Calculated properties

calcium zinc oxysulfide (CaZnOS) in P63mc by HSE06 with spin-orbit coupling where it matters, at 300 K → HSE06 hole DOS mass 1.12 m0